DFT results

Crystal & Symmetry & Case & Functional & Remark & Theoretical maximum gap around the Fermi energy [eV] \\
\hline
LiSr$_3$TaO$_6$ & #167 & neutral lithium antisite on the tantalum site (Li$_{\mathrm{Ta}}$), 44-atom supercell & DD-RSH-CAM & doubtful & 3.707 \\